Computed values

Compound, Symmetry, Functional, Energy offset between the first and second valence bands [eV]
LiBi₂Cl₇, P1̄, r2SCAN+rVV10, 0.03